Simulation summary

- In2Sb2Se5 (P-3m1): r²SCAN+rVV10 D_calc 6.13 g/cm^3, energy above the convex hull of competing phases 97 meV atom⁻¹, cohesion energy 3.10 eV/atom, density of states at the Fermi level 0.22 per eV per atom
- Hf2Y2O5S2 (I4/mmm, No. 139), valence-band holes: HSE06 + spin-orbit coupling thermoelectric power at 600 K and a carrier density of 1e+18 cm⁻³ 605 μV K⁻¹, thermoelectric power at 600 K and a carrier density of 1e+19 cm⁻³ 407 μV K⁻¹, thermoelectric power at 600 K and a carrier density of 1e+20 cm⁻³ 218 μV K⁻¹, thermoelectric power at 600 K and a carrier density of 1e+21 cm⁻³ 56 μV K⁻¹
- amorphous Bi65Ta22W13 oxide: r²SCAN+rVV10 (remark: a learned potential made the glass) cv (harmonic, 500 K) 0.287 J/(g K), cv (harmonic, 600 K) 0.295 J/(g K)
- Al2CaSi2 (P-3m1, No. 164), electron transport: r²SCAN + spin-orbit coupling (remark: The undoped crystal's own electrons and holes change the coefficient by 10 μV/K or more up to 10²⁰ per cm³ at 300 K, up to 10²⁰ at 600 K and up to 10²¹ at 900 K, and the second set's often at heavier doping and lower temperature too. Those values hang on the overlap, and on giving electrons and holes the same relaxation time. r2SCAN can close a real gap. HSE06 gives these bands no gap) (PF/τ)_max (300 K) 7.9 ×10¹⁰ W/(m K² s), (PF/τ)_max (600 K) 28 ×10¹⁰ W/(m K² s), (PF/τ)_max (900 K) 51 ×10¹⁰ W/(m K² s)
- InZn7Mn2MgLiK3P9 (Cm, No. 8): r²SCAN D_calc 3.70 g/cm^3, cohesion energy 2.82 eV/atom
- IrAgSbO6 (P-31c, No. 163), (10-10) face, top layer a half layer of Ag2O4, then IrSb: r²SCAN surface energy 1.06 J/m2
- ZnSr3ON2 (P4/mmm, No. 123): r²SCAN conduction-band density-of-states effective mass 3.2 m_e, CB effective density of states at room temperature 1.5e+20 cm⁻³, energy separation to the next conduction band 0.00 eV, effective mass of holes 0.97 m_e, valence-band density-of-states effective mass 1.8 m_e, hole effective density of states (Nv) at room temperature 5.9e+19 cm⁻³
- CsBaZnBr5 (C2/c): r²SCAN+rVV10 electron effective mass 0.44 m_e
- titanium trialuminide (101) (I4/mmm)/Ba2ZnAs2 (110) (Ibam): r²SCAN+rVV10 shortest distance across the interface 2.47 Å, dipole potential step across the interface 2.61 eV
- YLaSe2 (R-3m, No. 166): r²SCAN+rVV10 intensity reflection coefficient at 450 nm 17 %, intensity reflection coefficient at 550 nm 39 %, intensity reflection coefficient at 633 nm 53 %, intensity reflection coefficient at 650 nm 57 %
- IrInBiO6 (P-31c, No. 163): r²SCAN (remark: without LO-TO splitting) maximum zone-center phonon frequency (no LO-TO splitting) 660 cm^-1
- V2MoRh9 (R3m): r²SCAN enthalpy of formation -0.36 eV/atom
- FeLuNO (P4/mmm, No. 123): PBEsol K0 175 GPa
- Zn4Au4Y3 (Immm, No. 71): r²SCAN ε2 at 0.5 eV excluding the intraband (Drude) term 107, ε2 at 0.75 eV excluding the intraband (Drude) term 55, ε2 at 1 eV excluding the intraband (Drude) term 31, ε2 at 1.25 eV excluding the intraband (Drude) term 23, ε2 at 1.5 eV excluding the intraband (Drude) term 19, ε2 at 2 eV excluding the intraband (Drude) term 10
- Ga3Cu2La (P6/mmm, No. 191): r²SCAN Ga 4s PDOS per atom integrated over occupied states 1.1, occupied Ga 4s band centre relative to EF -6.93 eV, Ga 4p PDOS per atom integrated over occupied states 2.3, occupied Ga 4p band centre relative to EF -3.56 eV
- Pt2As2O7 (Fd-3m, No. 227): r²SCAN pressure coefficient of the band gap dE_g/dP 0.2 meV/GPa, calculated V(dE_g/dV) -0.03 eV, calculated direct-gap volume deformation potential aV 0.16 eV, bulk modulus (K) 208 GPa
- Cs2H6TeO6Cl2 (P2_1/c, No. 14): HSE06 calculated smallest direct gap 5.21 eV, calculated SOC-corrected band gap 5.20 eV, calculated Eg^dir (with SOC) 5.20 eV
- TbPr2Cs3Te6 (C2/m, No. 12): r²SCAN+rVV10 shifted to the HSE06 gap (remark: 4f levels left out) calculated onset energy in excess of the band gap Eg 0.73 eV, optical absorption edge at 10 μm⁻¹ (direct transitions only) 2.72 eV, α_direct at λ = 589 nm 0.00 per μm, maximum theoretical PV efficiency for a 0.5-micrometer-thick absorber (direct absorption only) 7.2 %
- Y3IrAl3Sn2 (P-62m): r²SCAN average volume per atom 21.8 Å³/atom
- InLa4N (Cmcm, No. 63): r²SCAN absolute value of eQV_zz/h at the nitrogen nucleus 0.207 MHz, highest NQR transition frequency for N 0.187 MHz
- thallium bismuth telluride (R-3m, No. 166), tellurium-site nitrogen, in the growth environment that most promotes this defect: r²SCAN+rVV10 with HSE06 band edges formation energy (charge 0, Fermi level at VBM) 3.25 eV, formation energy (charge -1, Fermi level at VBM) 3.25 eV
- BaGe4O9 (P321), interstitial H, in the growth that favours it most: r²SCAN with HSE06 band edges (remark: further charges may be stable) formation energy (charge +1, Fermi level at VBM) -2.42 eV, formation energy (charge -1, Fermi level at VBM) 6.26 eV
- La6Zn5In (Cmmm): r²SCAN In 5s PDOS per atom integrated over occupied states 1.2, occupied In 5s band centre relative to EF -5.38 eV, In 5p PDOS per atom integrated over occupied states 2.2, occupied In 5p band centre relative to EF -1.42 eV
- C4H4O6Pb (P2_12_12_1, No. 19): r²SCAN+rVV10 formation energy relative to the convex hull 133 meV atom⁻¹, cohesion energy 4.97 eV/atom, D_calc 4.13 g/cm^3, ΔEf with SOC -0.919 eV/atom